orthorhombic MgSn2S2Se (Immm) was studied in r2SCAN+rVV10, where its unit cell volume (12 atoms) equals 276.0 Å³.
Within DFT-LDA, Sn3SiGeC3 (P3m1) is found to have a unit cell volume of 133.0 Å³ and a number of formula units Z of 1.
inverse perovskite Ba3PbO (Pm-3m) was studied in GGA-PBEsol, where its unit cell volume (Z = 1) equals 162.0 Å³.
TiSiCSn (Pmn21) was studied in GGA-PBEsol, where its unit cell volume (Z = 2) equals 121.4 Å³.
Within GGA-PBEsol, hexagonal Ca3TeC3 (P-6m2) is found to have a unit cell volume of 139.3 Å³, a number of formula units Z of 1 and a volume per atom of 19.90 Å³.
Within GGA-PBE, tetragonal TiTaRhAl (P4mm) is found to have a unit cell volume of 64.35 Å³, a number of formula units Z of 1 and a volume per atom of 16.09 Å³.
Within WC, tetragonal LaTaO4 (I-4m2) is found to have a unit cell volume (12 atoms) of 192.8 Å³.
L12 Fe3Ga (Pm-3m) was studied in r2SCAN+rVV10, where its unit cell volume equals 47.82 Å³, its number of atoms in the cell equals 4 and its volume per atom equals 11.95 Å³.
Within GGA-PBEsol, hexagonal close-packed Pd is found to have a unit cell volume of 29.20 Å³ and a number of atoms in the cell of 2.
cubic TiGe (P213) was studied in HSE06 hybrid DFT, where its unit cell volume equals 128.8 Å³ and its number of atoms in the cell equals 8.
Within GGA-PBEsol, tetragonal Pt2CoNi (I-4m2) is found to have a unit cell volume of 103.3 Å³ and a number of atoms in the cell of 8.
NbW3 (Fm-3m) was studied in LAK, where its unit cell volume equals 268.3 Å³ and its number of atoms in the cell equals 16.
Nb (Fddd) was studied in r2SCAN+SOC, where its unit cell volume (8 atoms) equals 146.9 Å³.
Within r2SCAN meta-GGA, rhombohedral AgAlS2 (R-3m) is found to have a unit cell volume (hexagonal axes) of 235.8 Å³ and a number of formula units Z of 3.
Within GGA-PBEsol, orthorhombic BaSrCa2Sn2 (Pmn21) is found to have a unit cell volume of 422.3 Å³ and a number of atoms in the cell of 12.
tetragonal MnFeNi6 (P4/mmm) was studied in PET-OMat-S (machine-learned potential), where its unit cell volume equals 89.21 Å³, its number of atoms in the cell equals 8 and its volume per atom equals 11.15 Å³.
tetragonal Ti2IrAg (P4/mmm) was studied in HISS+SOC, where its unit cell volume equals 62.68 Å³ and its number of formula units Z equals 1.
Within GGA-PBEsol, tetragonal LaPt2Ga2 (P4/nmm) is found to have a unit cell volume (10 atoms) of 190.4 Å³.
tetragonal Bi4Ti3O12 was studied in rev-vdW-DF2, where its unit cell volume equals 480.1 Å³, its number of atoms in the cell equals 38 and its volume per atom equals 12.63 Å³.
rutile GeO2 (P42/mnm) was studied in revPBE+D3, where its unit cell volume equals 59.51 Å³ and its number of atoms in the cell equals 6.
Within CHGNet 0.3.0 (machine-learned potential), orthorhombic W2O3S3 (Cmmm) is found to have a unit cell volume of 321.8 Å³ and a number of atoms in the cell of 16.
monoclinic Fe8Ge3O16 (Cm) was studied in r2SCAN+U, where its unit cell volume (54 atoms) equals 583.2 Å³.
Within optB88-vdW, monoclinic MoReSe4 (Cm) is found to have a unit cell volume (Z = 2) of 255.8 Å³.
rhombohedral YbBr3 (R-3) was studied in r2SCAN+rVV10, where its unit cell volume (hexagonal axes) equals 782.9 Å³, its number of atoms in the cell equals 24 and its volume per atom equals 32.62 Å³.